Computed values

Sr3MgPdO6 [R-3c] (at 300 K) was studied in r2SCAN meta-GGA, where its median mean free path of heat-carrying phonons equals 28 nm, its median phonon group velocity (heat-carrying modes) equals 3.3 km s⁻¹ and its τ_median of heat-conducting phonons equals 7.2 ps. MnTi₂O₅ [Cmcm] (at 300 K) was studied in r2SCAN+U, where its median mean free path of heat-carrying phonons equals 37 nm, its median phonon group velocity (heat-carrying modes) equals 3.7 km s⁻¹ and its τ_median of heat-conducting phonons equals 7.9 ps.